Calculated properties

CrUO6 (space group I-4)
functional: r²SCAN+U
volume of the conventional unit cell: 307.8 Å³
number of formula units Z: 2
volume per atom: 19.24 Å³

GaAlSb$_2$ (space group P3m1, trigonal)
functional: GGA-PBEsol
cell volume: 115.2 Å³
number of formula units Z: 1